Computed values

DFT-r2SCAN gives cubic Y₄SiS₃ in Pm3̄m an optical dielectric constant (real part, 633 nm) of 0.45 and an imaginary part of the dielectric function at 633 nm of 6.0. DFT-r2SCAN predicts that rhombohedral Mg₃Pd₂Ga₇ in R3̄m has an optical dielectric constant (real part, 633 nm) of -16 and an imaginary part of the dielectric function at 633 nm of 24. DFT-r2SCAN gives orthorhombic BaAlSn₃ in Cmcm an optical dielectric constant (real part, 633 nm) of 0.62 and an imaginary part of the dielectric function at 633 nm of 23. DFT-r2SCAN gives monoclinic Sc₂Au₆In in C2/m an optical dielectric constant (real part, 633 nm) of -0.43 and an imaginary part of the dielectric function at 633 nm of 18. DFT-r2SCAN gives orthorhombic Hf₅Rh₆In in Immm an optical dielectric constant (real part, 633 nm) of 1.8 and an imaginary part of the dielectric function at 633 nm of 14. DFT-r2SCAN gives orthorhombic AgAu₅Zn₂ in Pbam an optical dielectric constant (real part, 633 nm) of -12 and an imaginary part of the dielectric function at 633 nm of 5.0. DFT-r2SCAN gives cubic Y₃Ni₆Si₂ in Im3̄m an optical dielectric constant (real part, 633 nm) of -12 and an imaginary part of the dielectric function at 633 nm of 26. DFT-r2SCAN gives monoclinic Rh₄SnSb₃ in Pm an optical dielectric constant (real part, 633 nm) of 6.5 and an imaginary part of the dielectric function at 633 nm of 22. DFT-r2SCAN predicts that tetragonal Ca₂Cu₃AgSn₄ in P4̄m2 has an optical dielectric constant (real part, 633 nm) of -7.7 and an imaginary part of the dielectric function at 633 nm of 8.5. DFT-r2SCAN predicts that orthorhombic Mg₆NiAu₅ in Cmmm has an optical dielectric constant (real part, 633 nm) of -24 and an imaginary part of the dielectric function at 633 nm of 20. DFT-r2SCAN gives tetragonal LaIn₂Ga in P4/mmm an optical dielectric constant (real part, 633 nm) of -20 and an imaginary part of the dielectric function at 633 nm of 25. DFT-r2SCAN gives orthorhombic YRuIn₄ in Pmma an optical dielectric constant (real part, 633 nm) of -0.36 and an imaginary part of the dielectric function at 633 nm of 26.